Calculated properties

GGA-PBEsol gives hexagonal LaAuSn (space group P6_3mc, #186) a unit cell volume of 151.5 Å³, a number of atoms in the cell of 6 and a volume per atom of 25.25 Å³.

PBE+D3(BJ) predicts that trigonal Sn2S3Se (space group P3m1, #156) has a unit cell volume (6 atoms) of 139.0 Å³.

HSE06 gives monoclinic CsVCl6 (space group C2/m, #12) a unit cell volume of 533.2 Å³ and a number of formula units Z of 2.

r²SCAN predicts that tetragonal Ba16LaAg8Sc7O32 (space group I4/mmm, #139) has a unit cell volume (Z = 2) of 2359 Å³.

PET-MAD-S 1.6+D3(BJ) (machine-learned potential) gives rhombohedral NbSe2H (space group R3m, #160) a unit cell volume (hexagonal axes) of 199.4 Å³ and a number of atoms in the cell of 12.

PET-MAD-S 1.6 (machine-learned potential) gives orthorhombic Cu2ZnGeSTe3 (space group Aem2, #39) a unit cell volume (32 atoms) of 799.1 Å³.

HSE06 gives orthorhombic Mg3La3Cu2AuZn3 (space group Imm2, #44) a unit cell volume (Z = 2) of 527.0 Å³.

r²SCAN predicts that PbMgTeO6 (space group P42nm) has a unit cell volume of 215.8 Å³ and a number of atoms in the cell of 18.

PET-OMat-S (machine-learned potential) gives antiperovskite ZnCNi3 a unit cell volume (Z = 1) of 53.22 Å³.

r2SCAN+D4 predicts that triclinic U2B2O8(SeO3) (space group P-1, #2) has a unit cell volume (64 atoms) of 919.0 Å³ and a volume per atom of 14.36 Å³.

r²SCAN predicts that HP-potassium triborate has a unit cell volume (72 atoms) of 743.8 Å³.

r2SCAN+U predicts that monoclinic Ce2Yb7O10 (space group P2/m, #10) has a unit cell volume of 281.2 Å³ and a number of formula units Z of 1.